Calculated properties

[r2SCAN] GeSi4O10 (P4/mcc): net moment = 0.00 μB/formula unit
[r2SCAN+SOC] L12 CrPd3 (remark: not the ground state): net moment = 3.22 μB/formula unit
[SCAN] orthorhombic MnCr6Ga6 (Immm) (remark: doubtful; another spin order may be lower): net moment = 5.61 μB/formula unit
[PBE] rhombohedral MnZnTe2 (R3m) (remark: not the ground state): net moment = 4.96 μB/formula unit
[r2SCAN+rVV10] rock-salt RbI (Fm-3m): net moment = 0.00 μB/formula unit
[PBEsol] hexagonal Ti5CuSn3 (P63/mcm): net moment = 0.00 μB/formula unit
[r2SCAN] Ti6Ni7Zn16 (Fm-3m): net moment = 6.40 μB/formula unit
[r2SCAN] rhombohedral ScVNi2Sn2 (R3m): net moment = 0.00 μB/formula unit
[r2SCAN] hexagonal MnFe3 (P63/mmc): net moment = 3.0 μB/formula unit
[r2SCAN+rVV10] orthorhombic LiBaAs7 (Ama2): net moment = 0.00 μB/formula unit
[r2SCAN] tetragonal LaNi4Sn2 (I4/mcm): net moment = 0.00 μB/formula unit
[r2SCAN+rVV10] monoclinic PdS2O7 (palladium(II) disulfate) (P21): net moment = 0.00 μB/formula unit
[r2SCAN+rVV10] Rb2SnTe3 (C2/m): net moment = 0.00 μB/formula unit
[r2SCAN] orthorhombic Mg7Sn3O2 (Cmmm): net moment = 0.00 μB/formula unit
[r2SCAN+U+rVV10] hexagonal Fr3Fe2Cl9 (P63/mmc): net moment = 0.00 μB/formula unit
[r2SCAN] orthorhombic TbTiTaN4 (Pbca) (remark: 4f moments left out): net moment = 0.00 μB/formula unit
[r2SCAN] orthorhombic ScPdZn (Cmcm): net moment = 0.00 μB/formula unit
[r2SCAN+rVV10] orthorhombic LiIn2GeSb (I212121): net moment = 0.00 μB/formula unit
[HSE06] BiGaO4 (Cmmm): net moment = 0.00 μB/formula unit
[LDA] rhombohedral InCoF6 (R-3) (remark: other calculations of this phase find no net moment): net moment = 4.00 μB/formula unit
[r2SCAN] trigonal Ca3Bi2 (calcium bismuthide) (P-3m1): net moment = 0.00 μB/formula unit
[r2SCAN] Rh3Be2Si (P-3m1): net moment = 0.00 μB/formula unit
[rev-vdW-DF2] tetragonal KAuO (I4/mmm): net moment = 0.00 μB/formula unit
[r2SCAN] tetragonal NaBrF2 (I-42d): net moment = 0.00 μB/formula unit
[r2SCAN] LuNbC2 (R-3m): net moment = 0.00 μB/formula unit
[HSE06] FeMnCo2Ni8 (P-31m) (remark: another spin order may be lower): net moment = 17.40 μB/formula unit
[PBEsol] tetragonal Pb2RuNbO6 (P4/mmm) (remark: another spin order may be lower): net moment = 1.06 μB/formula unit
[r2SCAN] monoclinic LaNbO3 (P21): net moment = 0.00 μB/formula unit
[r2SCAN] monoclinic CaSc2HfO6 (P21): net moment = 0.00 μB/formula unit
[r2SCAN+rVV10] hexagonal Sc2BiTe (P63/mmc): net moment = 0.00 μB/formula unit
[PBEsol] Ba3CrO6 (R-3): net moment = 0.00 μB/formula unit
[r2SCAN] monoclinic Ag3InHfO5 (Cm): net moment = 0.00 μB/formula unit